Calculated properties

formula, space group, method, result
AcNpO5, Immm, r2SCAN shifted to the HSE06 gap, refractive index at 589 nm (along a) 2.15; refractive index at 589 nm (along b) 2.11; refractive index at 589 nm (along c) 2.10
Rb2PaOCl5, I4mm, r2SCAN+rVV10 shifted to the HSE06 gap, refractive index at 589 nm (across c) 1.71; refractive index at 589 nm (along c) 1.73
AgAl2O2(AsO4), C2/c, r2SCAN shifted to the HSE06 gap, refractive index at 589 nm (along a) 1.71; refractive index at 589 nm (along b) 1.73; refractive index at 589 nm (perpendicular to the ab plane) 1.76
CsLuW2O8, P2/c, r2SCAN shifted to the HSE06 gap, refractive index at 589 nm (at 41° from a) 2.00; refractive index at 589 nm (along b) 2.04; refractive index at 589 nm (at 36° from c) 2.06
Sr8Sb5Br, I-4, r2SCAN+rVV10 shifted to the HSE06 gap, refractive index at 589 nm (across c) 3.89; refractive index at 589 nm (along c) 3.87
Li2TlCoO4, I-42m, r2SCAN+U shifted to the HSE06 gap, refractive index at 589 nm (across c) 2.35; refractive index at 589 nm (along c) 2.23
cesium copper iron bromide (CsCuFe2Br8), C2/m, r2SCAN+U+rVV10 shifted to the HSE06 gap, refractive index at 589 nm (at 28° from c) 2.22; refractive index at 589 nm (along b) 3.02; refractive index at 589 nm (at 39° from a) 3.10
Sn(AsO4)(OH), P-1, r2SCAN shifted to the HSE06 gap, refractive index at 589 nm (at 30° from b) 1.73; refractive index at 589 nm (at 41° from c) 1.74; refractive index at 589 nm (at 28° from a) 1.76